First-principles data

r²SCAN+rVV10 run on KCmS2 (R-3m) finished: highest spin moment in any atom-centred sphere = 6.70 μ_B
r²SCAN+U run on TlNiAsO4 (R-3) finished: highest spin moment in any atom-centred sphere = 1.71 μ_B
DFT-r2SCAN run on Ca2FePt3Ge4 (P-4m2) finished: highest spin moment in any atom-centred sphere = 2.85 μ_B
DFT-r2SCAN run on FePa2S6 (P21/c) finished: highest spin moment in any atom-centred sphere = 3.32 μ_B, mean spin-splitting energy over the uppermost 1 eV of the occupied bands = 0.042 eV, average spin splitting within 1 eV above the conduction band minimum = 0.014 eV, energy change from the most favourable altermagnetic order to the most favourable competing order = 1.9 meV per magnetic atom
DFT-r2SCAN run on AuCrS2 (R3m) finished: highest spin moment in any atom-centred sphere = 2.74 μ_B
r²SCAN+rVV10 run on 2H-LaBr2 finished: highest spin moment in any atom-centred sphere = 0.34 μ_B
DFT-r2SCAN run on Y2FeGa8 (P4/mmm) finished: highest spin moment in any atom-centred sphere = 2.05 μ_B
DFT-r2SCAN run on NiRuRh4 (Pmmm) finished: highest spin moment in any atom-centred sphere = 0.91 μ_B
DFT-r2SCAN run on LaCmZr2O7 (Imma) finished: highest spin moment in any atom-centred sphere = 6.36 μ_B, mean spin-splitting energy over the uppermost 1 eV of the occupied bands = 0.037 eV, average spin splitting within 1 eV above the conduction band minimum = 0.026 eV, energy change from the most favourable altermagnetic order to the most favourable competing order = -0.1 meV per magnetic atom
r²SCAN+U run on La2CuPdO6 (P21/c) finished: highest spin moment in any atom-centred sphere = 0.66 μ_B, energy change from the most favourable altermagnetic order to the most favourable competing order = -11 meV per magnetic atom
DFT-r2SCAN run on ZrMn6GaSn5 (P-6m2) finished: highest spin moment in any atom-centred sphere = 3.52 μ_B, energy change from the most favourable altermagnetic order to the most favourable competing order = -29 meV per magnetic atom
DFT-r2SCAN run on TaFePd6 (P4/mmm) finished: highest spin moment in any atom-centred sphere = 3.59 μ_B